DFT results

Q: What does r2SCAN+rVV10 give for orthorhombic PuULiSe$_{4}$ [Imma]?
A: The bare plasma frequency ω$_{pl}$ is 0.43 eV, the root mean square (RMS) electron velocity on the Fermi surface is 1.28 ×10⁵ m/s, the ρλ is 410 ×10⁻¹⁶ Ω m², the lowest Drude plasma frequency is 0.39 eV, the maximum Drude plasma frequency is 0.49 eV and the ρ$_{0λ}$ along the best axis is 393 ×10⁻¹⁶ Ω m².

Task: estimate the r2SCAN+rVV10 result for amorphous S$_{37}$Si$_{30}$Ge$_{19}$Te$_{14}$ (remark: a learned potential made the glass).
Answer: harmonic c$_{V}$ at 100 K 0.243 kJ/(kg K), harmonic c$_{V}$ at 150 K 0.316 kJ/(kg K), harmonic c$_{V}$ at 200 K 0.364 kJ/(kg K), harmonic c$_{V}$ at 250 K 0.395 kJ/(kg K), harmonic c$_{V}$ at room temperature 0.416 kJ/(kg K) and harmonic c$_{V}$ at 400 K 0.441 kJ/(kg K)

Task: estimate the r2SCAN+rVV10 result for tetragonal Ni$_{5}$GeTe$_{2}$ [I4/mmm].
Answer: bare plasma frequency ω$_{pl}$ 3.20 eV, root mean square (RMS) electron velocity on the Fermi surface 3.73 ×10⁵ m/s, ρλ 19.6 ×10⁻¹⁶ Ω m², lowest Drude plasma frequency 1.04 eV, maximum Drude plasma frequency 3.85 eV and ρ$_{0λ}$ along the best axis 13.7 ×10⁻¹⁶ Ω m²

Task: estimate the PET-MAD-S 1.6 (machine-learned potential) result for rhombohedral ordered Cd$_{0.8}$Hg$_{0.2}$S$_{0.2}$Se$_{0.8}$ [R3m] (-0.8% biaxial strain in the (0001) plane).
Answer: softest optical mode frequency at q = 0 (negative if unstable) 19.95 cm-1

Task: estimate the DFT (r2SCAN) result for orthorhombic Sc$_{3}$Mg$_{5}$ [Cmmm].
Answer: volume per atom 23.0 Å3/atom

Q: What does PBE0 give for substitutional N on the O site neighboring substitutional C on the O site ($\mathrm{N_{O}}$–$\mathrm{C_{O}}$) in monoclinic zirconium dioxide (remark: the host may rearrange around C_O(+4); a level of C_O–N_O may be missing)?
A: The complex binding energy ($\mathrm{C_{O}}^{••••}$ + $\mathrm{N_{O}}$′ ⇌ ($\mathrm{C_{O}}$-$\mathrm{N_{O}}$)$^{•••}$, positive if bound) is 3.00 eV.

Q: What does r2SCAN+rVV10 give for I-42d CdGeAs2(110) on P-3m1 La2O3(0001)?
A: The ideal work of separation is 0.68 J/m^2, the smallest cross-interface atomic separation is 1.84 Å and the interface dipole potential is 1.29 eV.

Task: estimate the DFT (r2SCAN) result for tetragonal Ti$_{5}$B$_{2}$Se [I4/mcm].
Answer: resistivity × MFP, worst axis 30.5 ×10⁻¹⁶ Ω m²

Q: What does r2SCAN+U give for rhombohedral USr$_{3}$NaO$_{6}$ [R-3c]?
A: The electron band mass is 3.90 m_0.

Q: What does r2SCAN+rVV10 give for the (001) surface of Tl2Cu2SnTe4 [Ibam] (remark: perhaps lowered by a distortion)?
A: The E$_{surf}$ is 0.30 J/m^2.

Task: estimate the r2SCAN+rVV10 result for monoclinic BaGeS$_{3}$ [P2$_{1}$/c].
Answer: G 14 GPa and elastic modulus 37 GPa

Q: What does hybrid DFT (HSE06) give for rhombohedral ordered In$_{0.6}$Al$_{0.4}$P$_{0.4}$Sb$_{0.6}$ [R3m]?
A: The calculated electronic band gap is 0.00 eV.

Q: What does DFT (r2SCAN) give for monoclinic RhZnAc$_{2}$O$_{6}$ [P2$_{1}$/c]?
A: The convex hull distance ΔE$_{hull}$ is 0.0 meV/atom, the cohesive energy E$_{c}$ is 5.60 eV atom⁻¹, the D$_{calc}$ is 9.20 g/cm3 and the spin-orbit-corrected formation energy per atom is -2.495 eV atom⁻¹.

Task: estimate the r2SCAN+rVV10 shifted to the HSE06 gap result for SbOF [Pbca].
Answer: refractive index at 589 nm for light polarized along a 1.98, refractive index at 589 nm for light polarized along b 1.97 and real part of the refractive index for E ∥ c at 589 nm 2.05

Task: estimate the DFT (r2SCAN) result for rhombohedral ordered LiTa$_{0.5}$Nb$_{0.5}$O$_{3}$ [R3].
Answer: largest component of the Pockels tensor 26.8 pm/V, maximum n³r 275 pm/V and highest n³r normalized by the relative permittivity in the field direction 9.51 pm/V

Task: estimate the r2SCAN+rVV10 result for trigonal NbRbCsCl$_{6}$ [P-31c].
Answer: convex hull distance ΔE$_{hull}$ 104 meV/atom, cohesive energy E$_{c}$ 3.73 eV atom⁻¹ and D$_{calc}$ 2.79 g/cm3

Q: What does r2SCAN with HSE06 band edges give for substitutional Li on the Ca site ($\mathrm{Li_{Ca}}$) in anorthite (CAS2) [P-1] (site 2i at 0.19 0.08 0.08, in the growth that favours it most) (remark: further charges may be stable)?
A: The ΔE$_{f}$(q = 0) with the Fermi energy at the VBM is 1.96 eV and the ΔE$_{f}$(q = -1) with the Fermi energy at the VBM is 3.81 eV.

Task: estimate the r2SCAN+U result for the (110) facet of tetragonal MnSi$_{2}$O$_{6}$ [P4$_{2}$/mnm].
Answer: E$_{surf}$ 1.18 J/m^2

Q: What does HSE06 + SOC give for electrons in the conduction band of β-Ba$_{3}$YB$_{3}$O$_{9}$?
A: The 300 K Seebeck coefficient when doped to 1e+18 carriers per cubic centimeter is -489 μV/K, the 300 K Seebeck coefficient when doped to 1e+19 carriers per cubic centimeter is -309 μV/K, the 300 K Seebeck coefficient when doped to 1e+20 carriers per cubic centimeter is -185 μV/K and the 300 K Seebeck coefficient when doped to 1e+21 carriers per cubic centimeter is -69 μV/K.

Q: What does DFT (r2SCAN) give for tetragonal BiPd$_{2}$ [I4/mmm]?
A: The volume per atom is 18.6 Å3/atom.

Task: estimate the DFT (r2SCAN) result for tetragonal AlCu$_{2}$AgSe$_{4}$ [I-42m].
Answer: CIELAB lightness L* 28, CIELAB red-green coordinate a* 21, CIELAB b* (+ yellow, − blue) -16 and CIE 1976 a,b chroma 27

Task: estimate the r2SCAN+rVV10 result for orthorhombic CrCuK$_{2}$S$_{4}$ [Fddd].
Answer: Cu 3d PDOS at E$_{F}$ (states/eV/Cu atom) 0.22, Cr 3d PDOS at E$_{F}$ (states/eV/Cr atom) 1.61 and S 3p PDOS at E$_{F}$ (states/eV/S atom) 0.40

Task: estimate the DFT (r2SCAN) result for InN [F-43m].
Answer: main Raman peak position 459 cm-1

Q: What does r2SCAN+rVV10 give for amorphous Al85La15 oxide (remark: a learned potential made the glass; this method failed its lab check; its conductivities tend to be low)?
A: The Allen–Feldman κ at 600 K is 1.42 W/(m·K).

Q: What does r2SCANh give for foordite tin niobate?
A: The magnetic moment per atom is 0.00 μB per atom.

Q: What does r2SCAN+rVV10 give for FrCuHfSe3 [P21/m]?
A: The volume per atom is 27.7 Å3/atom.

Experimentally, CaTiSiO5 (C2/c) has a bulk modulus of 131.4 GPa (titanite structure, A2/a, isothermal, high-pressure phase, fit to data above 3.6 GPa, K' fixed at 4, high-pressure X-ray diffraction).
Task: estimate the r2SCANh, Reuss's bound, as under hydrostatic pressure result for monoclinic calcium titanium silicate [C2/c].
Answer: compression modulus 135 GPa

Task: estimate the r2SCAN+rVV10 result for triclinic C$_{24}$H$_{18}$CuN$_{2}$O$_{8}$ [P-1].
Answer: 24 component of the elastic stiffness tensor in Voigt notation 2.9 GPa, 25 component of the elastic stiffness tensor in Voigt notation 1.4 GPa, 26 component of the elastic stiffness tensor in Voigt notation 10.5 GPa, 34 component of the elastic stiffness tensor in Voigt notation 8.9 GPa, 35 component of the elastic stiffness tensor in Voigt notation 15.9 GPa and 36 component of the elastic stiffness tensor in Voigt notation 1.6 GPa

Q: What does r2SCAN+rVV10 with HSE06 band edges give for a vacancy on the Pb sublattice ($\mathrm{V_{Pb}}$) in monoclinic C$_{16}$H$_{6}$O$_{8}$Pb$_{2}$ [C2/m] (in equilibrium with the phases into which the crystal would decompose) (remark: further charges may be stable)?
A: The formation energy for E$_{F}$ in the middle of the band gap is 3.18 eV.

Q: What does DD-RSH-CAM with spin-orbit coupling give for olivine-type calcium orthogermanate?
A: The calculated electronic band gap is 7.57 eV.

Task: estimate the PBEsol+DMFT result for FeRhPt [I4mm] (+1.2% shear strain between [001] and [100]) (remark: not the ground state).
Answer: largest long-lived d-shell local moment in the paramagnetic state 2.238 μB and largest unscreened (instantaneous) d-shell local moment 2.635 μB

Q: What does DFT (r2SCAN) give for Mg2In3Sn2 [P-1]?
A: The In 5s PDOS at E$_{F}$ (states/eV/In atom) is 0.14, the In 5p PDOS at E$_{F}$ (states/eV/In atom) is 0.34, the Sn 5s PDOS at E$_{F}$ (states/eV/Sn atom) is 0.089 and the Sn 5p PDOS at E$_{F}$ (states/eV/Sn atom) is 0.43.